{"formula": "Nb3Mo2Ir", "sg": "Cmmm", "xc": "r2SCAN", "orbital-resolved DOS at EF for Nb 4d (eV⁻¹ per Nb atom)": 0.31, "orbital-resolved DOS at EF for Mo 4d (eV⁻¹ per Mo atom)": 0.39, "orbital-resolved DOS at EF for Ir 5d (eV⁻¹ per Ir atom)": 0.43}
{"formula": "La₃Pd₄Sn₇", "sg": "C2/m", "xc": "r2SCAN", "orbital-resolved DOS at EF for La 5d (eV⁻¹ per La atom)": 0.65, "orbital-resolved DOS at EF for La 4f (eV⁻¹ per La atom)": 0.11, "orbital-resolved DOS at EF for Pd 4d (eV⁻¹ per Pd atom)": 0.23, "orbital-resolved DOS at EF for Sn 5s (eV⁻¹ per Sn atom)": 0.069, "orbital-resolved DOS at EF for Sn 5p (eV⁻¹ per Sn atom)": 0.38}
{"formula": "ordered Mg₀.₅Zn₁.₅Rh", "sg": "P2₁/m", "xc": "r2SCAN", "orbital-resolved DOS at EF for Rh 4d (eV⁻¹ per Rh atom)": 0.52, "orbital-resolved DOS at EF for Zn 3d (eV⁻¹ per Zn atom)": 0.013}
{"formula": "Ca₂IrPd₃As₄", "sg": "P-4m2", "xc": "r2SCAN", "orbital-resolved DOS at EF for Ca 3d (eV⁻¹ per Ca atom)": 0.30, "orbital-resolved DOS at EF for Ir 5d (eV⁻¹ per Ir atom)": 0.90, "orbital-resolved DOS at EF for Pd 4d (eV⁻¹ per Pd atom)": 0.29, "orbital-resolved DOS at EF for As 4s (eV⁻¹ per As atom)": 0.048, "orbital-resolved DOS at EF for As 4p (eV⁻¹ per As atom)": 0.42}
{"formula": "Y₆Ge₂BiTe₃", "sg": "C2/m", "xc": "r2SCAN+rVV10", "orbital-resolved DOS at EF for Y 4d (eV⁻¹ per Y atom)": 0.33, "orbital-resolved DOS at EF for Ge 4s (eV⁻¹ per Ge atom)": 0.001, "orbital-resolved DOS at EF for Ge 4p (eV⁻¹ per Ge atom)": 0.061, "orbital-resolved DOS at EF for Bi 6s (eV⁻¹ per Bi atom)": 0.001, "orbital-resolved DOS at EF for Bi 6p (eV⁻¹ per Bi atom)": 0.068, "orbital-resolved DOS at EF for Te 5s (eV⁻¹ per Te atom)": 0.001}
{"formula": "TiZn₇", "sg": "R-3m", "xc": "r2SCAN", "orbital-resolved DOS at EF for Ti 3d (eV⁻¹ per Ti atom)": 1.74, "orbital-resolved DOS at EF for Zn 3d (eV⁻¹ per Zn atom)": 0.009}
{"formula": "CaPt2GaSn", "sg": "P4/nmm", "xc": "r2SCAN", "orbital-resolved DOS at EF for Ca 3d (eV⁻¹ per Ca atom)": 0.42, "orbital-resolved DOS at EF for Pt 5d (eV⁻¹ per Pt atom)": 0.46, "orbital-resolved DOS at EF for Ga 4s (eV⁻¹ per Ga atom)": 0.050, "orbital-resolved DOS at EF for Ga 4p (eV⁻¹ per Ga atom)": 0.57, "orbital-resolved DOS at EF for Sn 5s (eV⁻¹ per Sn atom)": 0.051, "orbital-resolved DOS at EF for Sn 5p (eV⁻¹ per Sn atom)": 0.53}
{"formula": "Mg₂Zn₃Sn", "sg": "P6₃/mmc", "xc": "r2SCAN", "orbital-resolved DOS at EF for Zn 3d (eV⁻¹ per Zn atom)": 0.007, "orbital-resolved DOS at EF for Sn 5s (eV⁻¹ per Sn atom)": 0.030, "orbital-resolved DOS at EF for Sn 5p (eV⁻¹ per Sn atom)": 0.37}
{"formula": "Ca2Ag6P5", "sg": "I4/mmm", "xc": "r2SCAN", "orbital-resolved DOS at EF for Ca 3d (eV⁻¹ per Ca atom)": 0.065, "orbital-resolved DOS at EF for Ag 4d (eV⁻¹ per Ag atom)": 0.058, "orbital-resolved DOS at EF for P 3p (eV⁻¹ per P atom)": 0.29}
{"formula": "NiPd₅As₄", "sg": "C2/m", "xc": "r2SCAN", "orbital-resolved DOS at EF for Ni 3d (eV⁻¹ per Ni atom)": 0.31, "orbital-resolved DOS at EF for Pd 4d (eV⁻¹ per Pd atom)": 0.28, "orbital-resolved DOS at EF for As 4s (eV⁻¹ per As atom)": 0.063, "orbital-resolved DOS at EF for As 4p (eV⁻¹ per As atom)": 0.37}
{"formula": "Ba₂PtCu₃Sb₄", "sg": "P-4m2", "xc": "r2SCAN", "orbital-resolved DOS at EF for Ba 5d (eV⁻¹ per Ba atom)": 0.29, "orbital-resolved DOS at EF for Pt 5d (eV⁻¹ per Pt atom)": 0.50, "orbital-resolved DOS at EF for Cu 3d (eV⁻¹ per Cu atom)": 0.13, "orbital-resolved DOS at EF for Sb 5s (eV⁻¹ per Sb atom)": 0.037, "orbital-resolved DOS at EF for Sb 5p (eV⁻¹ per Sb atom)": 0.50}
{"formula": "MgIrPdAl", "sg": "F-43m", "xc": "r2SCAN", "orbital-resolved DOS at EF for Ir 5d (eV⁻¹ per Ir atom)": 0.43, "orbital-resolved DOS at EF for Pd 4d (eV⁻¹ per Pd atom)": 0.29, "orbital-resolved DOS at EF for Al 3p (eV⁻¹ per Al atom)": 0.28}
{"formula": "Ti₃Ru₂Au", "sg": "P4/mmm", "xc": "r2SCAN", "orbital-resolved DOS at EF for Ti 3d (eV⁻¹ per Ti atom)": 0.98, "orbital-resolved DOS at EF for Ru 4d (eV⁻¹ per Ru atom)": 0.23, "orbital-resolved DOS at EF for Au 5d (eV⁻¹ per Au atom)": 0.18}
{"formula": "EuC10", "sg": "Im-3", "xc": "r2SCAN", "orbital-resolved DOS at EF for Eu 5d (eV⁻¹ per Eu atom)": 0.075, "orbital-resolved DOS at EF for Eu 4f (eV⁻¹ per Eu atom)": 0.065, "orbital-resolved DOS at EF for C 2p (eV⁻¹ per C atom)": 0.035}
{"formula": "VNiPd2", "sg": "I4/mmm", "xc": "r2SCAN", "orbital-resolved DOS at EF for V 3d (eV⁻¹ per V atom)": 1.28, "orbital-resolved DOS at EF for Ni 3d (eV⁻¹ per Ni atom)": 0.94, "orbital-resolved DOS at EF for Pd 4d (eV⁻¹ per Pd atom)": 0.32}
{"formula": "Mg₅Rh", "sg": "C2/m", "xc": "r2SCAN", "orbital-resolved DOS at EF for Rh 4d (eV⁻¹ per Rh atom)": 0.36}
{"formula": "MgMnPt2", "sg": "P4/mmm", "xc": "r2SCAN", "orbital-resolved DOS at EF for Mn 3d (eV⁻¹ per Mn atom)": 0.17, "orbital-resolved DOS at EF for Pt 5d (eV⁻¹ per Pt atom)": 0.14}
{"formula": "YNiGa₄", "sg": "Cmcm", "xc": "r2SCAN", "orbital-resolved DOS at EF for Y 4d (eV⁻¹ per Y atom)": 0.43, "orbital-resolved DOS at EF for Ni 3d (eV⁻¹ per Ni atom)": 0.30, "orbital-resolved DOS at EF for Ga 4s (eV⁻¹ per Ga atom)": 0.048, "orbital-resolved DOS at EF for Ga 4p (eV⁻¹ per Ga atom)": 0.20}
{"formula": "ScRuIrAl", "sg": "F-43m", "xc": "r2SCAN", "orbital-resolved DOS at EF for Sc 3d (eV⁻¹ per Sc atom)": 0.42, "orbital-resolved DOS at EF for Ru 4d (eV⁻¹ per Ru atom)": 0.87, "orbital-resolved DOS at EF for Ir 5d (eV⁻¹ per Ir atom)": 0.38, "orbital-resolved DOS at EF for Al 3p (eV⁻¹ per Al atom)": 0.41}
{"formula": "La3Rh4Ga2", "sg": "C2/m", "xc": "r2SCAN", "orbital-resolved DOS at EF for La 5d (eV⁻¹ per La atom)": 0.60, "orbital-resolved DOS at EF for La 4f (eV⁻¹ per La atom)": 0.064, "orbital-resolved DOS at EF for Rh 4d (eV⁻¹ per Rh atom)": 0.33, "orbital-resolved DOS at EF for Ga 4s (eV⁻¹ per Ga atom)": 0.045, "orbital-resolved DOS at EF for Ga 4p (eV⁻¹ per Ga atom)": 0.49}
{"formula": "VWCr", "sg": "I4mm", "xc": "r2SCAN", "orbital-resolved DOS at EF for V 3d (eV⁻¹ per V atom)": 0.40, "orbital-resolved DOS at EF for W 5d (eV⁻¹ per W atom)": 0.23, "orbital-resolved DOS at EF for Cr 3d (eV⁻¹ per Cr atom)": 0.32}
{"formula": "Sr₂Rh₂Ge", "sg": "Fdd2", "xc": "r2SCAN", "orbital-resolved DOS at EF for Sr 4d (eV⁻¹ per Sr atom)": 0.24, "orbital-resolved DOS at EF for Rh 4d (eV⁻¹ per Rh atom)": 0.41, "orbital-resolved DOS at EF for Ge 4s (eV⁻¹ per Ge atom)": 0.028, "orbital-resolved DOS at EF for Ge 4p (eV⁻¹ per Ge atom)": 0.49}
{"formula": "Hf₂RhCu", "sg": "P4/mmm", "xc": "r2SCAN", "orbital-resolved DOS at EF for Hf 5d (eV⁻¹ per Hf atom)": 1.20, "orbital-resolved DOS at EF for Rh 4d (eV⁻¹ per Rh atom)": 0.66, "orbital-resolved DOS at EF for Cu 3d (eV⁻¹ per Cu atom)": 0.27}
{"formula": "CuZn₅", "sg": "Pmma", "xc": "r2SCAN", "orbital-resolved DOS at EF for Cu 3d (eV⁻¹ per Cu atom)": 0.048, "orbital-resolved DOS at EF for Zn 3d (eV⁻¹ per Zn atom)": 0.004}